Calculated properties

Q: What does r2SCAN+rVV10 give for Ti5Si3(10-11) (P6_3/mcm) on top of NaInSe2(01-12) (R-3m)?
A: The shortest interatomic distance across the interface is 2.44 Å and the dipole potential step across the interface is -1.47 eV.

Task: estimate the r²SCAN result for Ge1 Mo4 Si1 in Pmc2_1 (remark: without LO-TO splitting).
Answer: ω_max(Γ) 353 cm⁻¹

Q: What does HSE give for a Mg1 Sc4 Zr1(110) slab in P4/mmm (11.3 Å thick layer) (remark: doubtful: it includes the strain energy of another functional's geometry)?
A: The E_surf is 1.17 J/m².

Q: What does r2SCAN+U give for Ca1 Na2 O9 P2 V1 in Pnma?
A: The electron effective mass along b is 5.9 m_e and the electron m* (∥ c) is 46 m_e.

Task: estimate the r²SCAN result for Sr2Cu(BO3)2 in P21/c.
Answer: magnetization 0.086 T

Task: estimate the HSE06, as a correction to r2SCAN+rVV10 result for an ε-In2S3(0001) slab (atoms: as cut, against: CdTe).
Answer: HSE06 depth of the valence band maximum below the vacuum level 5.08 eV and E_vac − EC (HSE06) 3.60 eV

Q: What does r²SCAN give for Co1 Ir1 La1 in C2/m?
A: The AFM ordering temperature (TN) is 745 K, the TMF is 1050 K, the θCW is 647 K and the spin wave (SW) bandwidth WSW is 606 meV.

Q: What does HSE give for a defect pair of C on the Si site and an O interstitial defect (C_Si–O_i) in beta-Si3N4 in P6_3/m (remark: C_Si–O_i(-4) can rearrange into a lower defect; some electrons of C_Si–O_i(-4) may be the host's own; C_Si–O_i(-4) may not be converged; C_Si–O_i can rearrange into a lower defect)?
A: The (−2/−4) charge transition level above the VBM is 5.29 eV and the (−2/−4) charge transition level below the CBM is 0.48 eV.

Q: What does r²SCAN give for Co1 Cu1 Ni4 in P4/mmm?
A: The rigidity modulus is 89.6 GPa, the E-modulus is 236 GPa, the Poisson's ratio is 0.31, the ρ is 9.28 g/cc, the bulk modulus is 211 GPa and the elastic anisotropy (universal index) is 1.7.

Task: estimate the r2SCAN with HSE06 band edges result for a missing Te atom (v_Te) in Cu1 S1 Te1 Y1 in P2_1/c (at the defect's most favorable μ limit) (remark: further charges may be stable).
Answer: formation energy at the VBM for charge state +2 0.89 eV and formation energy at the VBM for charge state 0 2.08 eV

Task: estimate the r2SCAN+rVV10 result for Ba3 S6 Sc1 Y1 in R-3c.
Answer: F_vib including zero-point energy at 50 K 32 meV atom⁻¹, F_vib including zero-point energy at 100 K 28 meV atom⁻¹, F_vib including zero-point energy at 200 K 9 meV atom⁻¹, F_vib including zero-point energy at 298 K -20 meV atom⁻¹, F_vib including zero-point energy at 600 K -153 meV atom⁻¹ and F_vib including zero-point energy at 1000 K -389 meV atom⁻¹

Task: estimate the HSE result for Sb on the Pt site (Sb_Pt) in FeSi-type PtAl (1 out of 16).
Answer: electronic DOS in a window of about ±0.4 eV centered on the Fermi energy 0.196 states/eV per atom

Q: What does r²SCAN give for a GaSb channel with an amorphous LaTaO4 dielectric (remark: a learned potential made the glass; this method failed its lab check)?
A: The density of the dielectric is 6.990 g/cc and the relative permittivity of the insulating film at optical frequencies is 4.053.

Q: What does r2SCAN-L give for Cd3S2Se in Immm?
A: The volume is 21.4 Å³/atom.

Task: estimate the r2SCAN+rVV10 result for Th3P4-type Th3Sb4.
Answer: rigidity modulus 47 GPa and E-modulus 118 GPa

Q: What does r2SCAN+rVV10 give for As2 P1 Sb1 Y4 in P2/m?
A: The spectral position of the reflectivity minimum is 420 nm and the reflectance at the dip minimum is 34 %.

When Ge1 S3 Tl2 (P-1) is measured, the density is 5.66 g/cm³ (triclinic, directly measured density).
Q: What does r²SCAN give for Ge1 S3 Tl2 in P-1?
A: The ρ is 5.75 g/cc, the decomposition energy (negative if stable) is -5 meV atom⁻¹ and the cohesive energy of the solid is 3.33 eV per atom.

Q: What does HSE06 with spin–orbit coupling give for Bi4 Ca1 S7 in Cm?
A: The intrinsic conductivity per unit relaxation time (σ/τ) along the best-conducting principal axis at T = 600 K is 0.00038 ×10¹⁸ per Ω m s, the intrinsic conductivity per unit relaxation time (σ/τ) along the best-conducting principal axis at T = 900 K is 0.021 ×10¹⁸ per Ω m s, the undoped σ/τ along the second-best conducting axis at 600 K is 0.00029 ×10¹⁸ per Ω m s, the undoped σ/τ along the second-best conducting axis at 900 K is 0.014 ×10¹⁸ per Ω m s, the lowest principal conductivity over scattering time at 600 K without doping is 5.4e-05 ×10¹⁸ per Ω m s and the lowest principal conductivity over scattering time at 900 K without doping is 0.0021 ×10¹⁸ per Ω m s.

Task: estimate the r²SCAN result for Au3 Ga1 Y2 in Pmm2.
Answer: ε2^inter(0.5 eV) 78, ε2^inter(0.75 eV) 54, ε2^inter(1 eV) 41, ε2^inter(1.25 eV) 25, ε2^inter(1.5 eV) 16 and ε2^inter(2 eV) 11

Q: What does r²SCAN give for NaHg2GaTe4 in I-42m?
A: The ρ is 5.977 g/cc, the mean NN distance is 2.734 Å, the unit-cell edge length a is 6.784 Å, the unit-cell parameter c is 12.12 Å and the mean Na-site bond distance (CN = 4) is 3.015 Å.

Q: What does PET-MAD-S 1.6 (machine-learned potential) give for CGeSi3 in R3m?
A: The single-crystal elastic constant C44 is 57.66 GPa, the Hill-averaged Poisson ratio is 0.257, the calculated Vickers hardness (empirical relation) is 9.520 GPa, the longitudinal wave speed cL in a polycrystal is 7.504 km/s, the polycrystalline shear wave velocity is 4.290 km/s and the elastic-constant Debye temperature TD is 558.9 K.

Q: What does HSE give for Te on In's site in In2MoO4(TeO3)2 in P21/c (site 4e at 0.18 0.74 0.13)?
A: The (+3/+1) charge transition level above the VBM is 1.38 eV and the (+3/+1) charge transition level below the CBM is 2.54 eV.

Task: estimate the r²SCAN result for La1 Rh1 Zn2 in Pmmn.
Answer: small-sphere absorption in water over the 400–700 nm range 17 μm²/μm³ and small-sphere absorption in water over the 700–1350 nm range 5.6 μm²/μm³

Q: What does r2SCAN+rVV10 give for C11H10N2O2 in Cc?
A: The energy above the convex hull is 258 meV atom⁻¹, the cohesive energy of the solid is 5.06 eV per atom and the ρ is 1.44 g/cc.

In the lab, Ba1 Si1 (Cmcm) shows a density of 4.433 g/cm³ (X-ray).
Q: What does r²SCAN give for Ba1 Si1 in Pnma?
A: The ρ is 4.39 g/cc, the decomposition energy (negative if stable) is 11 meV atom⁻¹, the cohesive energy of the solid is 3.87 eV per atom and the N(EF) is 0.18 per eV per atom.

Task: estimate the r²SCAN result for a B4 Re1 Th1(110) slab in Cmmm (outermost layer 2 B, subsurface Th).
Answer: E_surf 2.37 J/m²

Q: What does r²SCAN give for YbNbF7 in P21/m?
A: The calculated band gap with SOC is 0.00 eV.

Task: estimate the r2SCAN+U result for Mg1 Mo2 O4 in P2/m.
Answer: magnetic moment per atom 0.00 μ_B/atom

Q: What does HSE give for HfGeO4 in I41/amd?
A: The calculated smallest direct gap is 6.29 eV and the ρ is 7.51 g/cc.

Q: What does r²SCAN give for ZrTiMn2 in P4/mmm?
A: The magnitude of e²qQ/h at the Ti site is 11.2 MHz, the highest Ti NQR frequency is 2.41 MHz, the main component Vzz of the EFG tensor at Mn is -0.11 ×10²¹ V/m², the asymmetry parameter of the electric field gradient at Mn is 0.00, the magnitude of e²qQ/h at the Mn site is 0.884 MHz and the highest Mn NQR frequency is 0.265 MHz.

Task: estimate the MACE-MPA-0 (machine-learned potential) result for Ba4 Ge3 O10 in I4/mmm.
Answer: lowest zone-center optical phonon frequency (negative if imaginary) 62.07 cm⁻¹

Q: What does GGA-PBEsol give for Na2BaO in I4/mmm?
A: The phonon-limited resistivity along the most conductive direction at 300 K is 7.10 uOhm cm, the electrical resistivity anisotropy ratio (max/min) is 91.86, the phonon-limited electrical resistivity at 77 K from the Ziman formula is 1.91 uOhm cm, the phonon-limited (1/ρ)(dρ/dT) at T = 300 K is 0.354 % per K, the Drude scattering time τ at 300 K is 39.1 fs and the plasma frequency (PBEsol) is 3.44 eV.